First-principles data

## neptunium sesquicarbide (Np2C3) (I-43d, cubic)
r2SCAN results
volume: 14 Å³/atom

## MgHfPd2 (Fm-3m)
r2SCAN results
volume: 17 Å³/atom

## Fe19Ge12 (C2)
r2SCAN results
volume: 13 Å³/atom

## chalcopyrite zinc tin antimonide, +2.4% uniaxial strain along [110]
HISS results
volume: 31 Å³/atom